formula, space group, functional, result
ScLiO2, P63/mmc, SCAN, unit cell volume 100.1 Å³; number of atoms in the cell 8
AlPS₄, "P4̄2c, No. 112", rev-vdW-DF2, cell volume V 289.4 Å³; number of atoms in the cell 12; volume per atom 24.11 Å³